Mg1 N2 Zn2 [No. 73]
functional: r²SCAN with the gap of HSE06, with independent particles
film k at 193 nm: 1.37
n (film, λ = 193 nm): 2.42

Nb5Sn [Cmmm]
functional: r²SCAN, with independent particles
film k at 193 nm: 2.64
n (film, λ = 193 nm): 1.28
film thickness required to reach an optical density of 3 at 193 nm: 41 nm